{"compound": "Ga₂Os₃Ge₃", "space_group": "P4̄n2, no. 118", "method": "DFT-HSE06", "calculated band-gap energy [eV]": 1.52}